DFT results

r²SCAN+rVV10 with HSE06 band edges gives a Ba₂ZrO₄ (001)/CdSnAs₂ (110) junction, fit 2 a valence band offset (film relative to the substrate) of -1.59 eV and a conduction band offset (film relative to the substrate) of 2.83 eV.

PBEsol+DMFT predicts that monoclinic RuCa₃O₆ in C2/m, No. 12 has a maximum dynamically screened moment of a d shell in the paramagnetic state of 1.435 μ_B and an instantaneous d-shell moment (maximum over sites) of 2.103 μ_B.

r²SCAN+rVV10 gives Pnma YAlO3(001) on P42/mnm IrO2(100) (remark: this method missed its lab check) a static εzz of the film (z along the normal) of 17.2.

r²SCAN + spin-orbit coupling predicts that electrons in Mg4HgS5 in R3m has a (S²σ/τ)_max at T = 300 K of 2.5 ×10¹⁰ W/(m K² s), a (S²σ/τ)_max at T = 600 K of 5.7 ×10¹⁰ W/(m K² s) and a (S²σ/τ)_max at T = 900 K of 8.5 ×10¹⁰ W/(m K² s).

DFT (r2SCAN) gives BaAuIn2Sn in I4mm a free-carrier plasma energy without interband screening of 4.56 eV, a minimum unscreened plasma energy over polarizations of 3.26 eV, a lowest plasmon energy of 10.96 eV, a plasmonic quality factor −ε1/ε2 at 633 nm of 0.17, a solar absorptance of an opaque sample of 41 % and a T_lum (film thickness 10 nm) of 20 %.

r²SCAN+rVV10 shifted to the HSE06 gap gives Na3PuI6 in C2 an optical absorption edge at 1 μm⁻¹ (direct transitions only) of 3.98 eV, a calculated offset of the absorption onset above the band gap of 1.02 eV, an optical absorption edge at 10 μm⁻¹ (direct transitions only) of 5.23 eV, a linear absorption coefficient (direct transitions, 589 nm) of 0.00 per μm and an ideal PCE at 0.5 μm absorber thickness (direct transitions only) of 0.5 %.

DFT (r2SCAN) gives La2ScS3 in P-3m1 a main component Vzz of the EFG tensor at La of -3.66 ×10²¹ V/m², an EFG asymmetry (La) of 0.00, an unsigned quadrupole coupling constant (QCC) of La of 18.2 MHz, a highest-frequency La NQR line of 3.90 MHz, a main component Vzz of the EFG tensor at Sc of 0.19 ×10²¹ V/m² and an EFG asymmetry (Sc) of 0.00.

DFT (r2SCAN) predicts that orthorhombic Pd₄Sr₃P₄ in Pmmm, No. 47 has a reflectance (λ = 450 nm) of 36 %, a reflectance (λ = 550 nm) of 32 %, a reflectance (λ = 633 nm) of 39 % and a reflectance (λ = 650 nm) of 39 %.

DFT (r2SCAN) gives MgSn in C2/m a plasma frequency ωp of 7.00 eV, a √⟨v_F²⟩ of 11.1 ×10⁵ m/s, a product of resistivity and mean free path of 12.1 ×10⁻¹⁶ Ω m², an ωp,min of 5.36 eV, a plasma frequency along the direction where it is highest of 8.65 eV and a ρλ along the most favorable axis of 8.89 ×10⁻¹⁶ Ω m².

r²SCAN with HSE06 band edges gives a vacancy on the phosphorus sublattice (V_{P}) in tetragonal Al₂AsP in P4̄m2, No. 115 (remark: further charges may be stable) an emission linewidth at 300 K for hole capture by the 0 charge state of 0.42 eV.

r²SCAN+rVV10 with HSE06 band edges predicts that Fm-3m KCl(110) on P63mc InN(11-20) has a valence band offset (film relative to the substrate) of -2.63 eV and a conduction band offset (film relative to the substrate) of 3.28 eV.

r²SCAN+rVV10 gives tetragonal MgBaSbF in P4/nmm, No. 129 a vibrational free energy F_vib at T = 50 K of 29 meV atom⁻¹, a vibrational free energy F_vib at T = 100 K of 24 meV atom⁻¹, a vibrational free energy F_vib at T = 200 K of 3 meV atom⁻¹, a vibrational free energy F_vib at T = 298 K of -29 meV atom⁻¹, a vibrational free energy F_vib at T = 600 K of -170 meV atom⁻¹ and a vibrational free energy F_vib at T = 1000 K of -417 meV atom⁻¹.

HSE06 + spin-orbit coupling gives electrons in rhombohedral Ag₈SF₆ in R3̄, No. 148 a (S²σ/τ)_max at T = 300 K of 2.6 ×10¹⁰ W/(m K² s), a (S²σ/τ)_max at T = 600 K of 7.1 ×10¹⁰ W/(m K² s) and a (S²σ/τ)_max at T = 900 K of 13 ×10¹⁰ W/(m K² s).

hybrid DFT (HSE06) gives the tantalum self-interstitial (Taᵢ) in monoclinic tantalum oxide nitride in C2/m, No. 12 (remark: further charges may be stable) a transition level ε(+5/+3) measured from the VBM of 2.30 eV, a transition level ε(+5/+3) measured down from the CBM of 1.08 eV, a transition level ε(+3/+2) measured from the VBM of 3.03 eV, a transition level ε(+3/+2) measured down from the CBM of 0.34 eV, a transition level ε(+2/+1) measured from the VBM of 3.05 eV and a transition level ε(+2/+1) measured down from the CBM of 0.33 eV.

hybrid DFT (HSE06) gives Cu2ZnSnS4 in I-4 a cell parameter a of 5.447 Å, a cell length c of 10.87 Å, a density of 4.526 g cm⁻³, an average nearest-neighbor distance of 2.343 Å, a distance from tin to the closest atom in its first coordination shell of 2.416 Å and a maximum first-shell bond length around tin of 2.416 Å. In the lab, Cu2ZnSnS4 (I-4) shows a = 5.427, c = 10.84 Å (kesterite) and a density of 4.56 g/cm³ (kesterite).

r²SCAN+U gives monoclinic MoSrSiO₅ in C2/c, No. 15 an effective electron mass in the c direction of 0.90 m_e and a conduction-band effective mass along the bc-plane normal of 14 m_e.

DFT (r2SCAN) predicts that orthorhombic IrCa₃N₃ in Cmcm, No. 63 (evaluated at temperature T = 300 K) has a heat-carrier mean free path (median) of 38 nm, a median group velocity vg of the heat carriers of 2.9 km s⁻¹ and a median relaxation time τ of the heat carriers of 11 ps.

SOGGA gives an indium dopant on a silver site (In_{Ag}) in tetragonal Cu₂AgPt₉ in P4/mmm, No. 123 (sublattice concentration 1/4) a near-Fermi-level density of states (DOS, window half-width ≈ 0.4 eV) of 0.871 states/eV per atom.

r²SCAN with HSE06's shift predicts that Si:H glass (43 at.% H, 1.769 g/cc) (remark: a learned potential made the glass; this method failed a lab check: refractive index) has a n(633 nm) of 2.922.

revPBE+D3 predicts that delafossite copper indium oxide in R3̄m, No. 166 has a calculated VBM–CBM gap of 0.32 eV.

r²SCAN+rVV10 predicts that orthorhombic InSb₃ in Cmcm, No. 63 has a Sb–Sb nearest-neighbor distance of 2.86 Å and a minimum indium–antimony bond distance d_min of 2.98 Å.

BLYP+D3(BJ) gives orthorhombic Freon 13 in Cmc2₁, No. 36 (at 8 GPa) a cell volume per atom of 11.8 Å³ per atom.

r²SCAN+rVV10 predicts that AlP (100) with a fcc Co (100) overlayer has a shortest film–substrate distance of 2.24 Å and an interfacial dipole energy of -1.92 eV.

DD-RSH-CAM gives Ca on Si's site in 4H-SiC in P63mc (site 2a at 0 0 0) (remark: further charges may be stable) an emission linewidth at 300 K for hole capture by the -2 charge state of 0.41 eV.